First-principles data

Crystal; Space group; Functional; Remark; Magnetic moment [μB/formula unit]
CoNiCu3; Imm2; r2SCAN+rVV10; another spin order may be lower; 2.43
CrZr4O8; P21212; r²SCAN; -; 0.00
Tl₃Re₂NBr₁₀; I4/mmm, tetragonal; r2SCAN+rVV10; -; 0.00
barium vanadium oxide (Ba₃VO₅); I4/mcm, tetragonal; r2SCAN+U; the magnetic order is undecided; 0.00
Ni₂FeMo intermetallic; P4/mmm, tetragonal; r²SCAN; another spin order may be lower; 3.91
orthorhombic Sb₂O₃; Pccn, orthorhombic; r²SCAN; -; 0.00
Sr₄P₆ON₁₂; I4̄3m, cubic; r²SCAN; -; 0.00
AgMo₆Se₈ Chevrel phase; -; r²SCAN; -; 0.00